Within r²SCAN+U shifted to the HSE06 gap, iseite (Mo3Mn2O8) is found to have a computed absorption threshold measured from the band-gap energy of 0.07 eV, a photon energy hν at the 10 per micron onset of direct absorption of 2.98 eV, a direct absorption coefficient at 589 nm of 0.00 per μm and a photovoltaic efficiency limit of a 0.5 μm film from direct optical transitions of 8.8 %.